DFT results

[r2SCAN+rVV10] AlYSe3 (Cmcm, no. 63): cell volume = 499.4 Å³, number of atoms in the cell = 20
[r2SCAN+rVV10] AlNaS2 (Pna2_1, no. 33): cell volume = 355.5 Å³, number of atoms in the cell = 16, volume per atom = 22.22 Å³
[MACE-MPA-0 (machine-learned potential)] Bi3YO4Se2 (Amm2, no. 38): cell volume = 379.8 Å³, number of atoms in the cell = 20
[PBE] α-CdSO4 (Pmn21): cell volume = 156.7 Å³, number of formula units Z = 2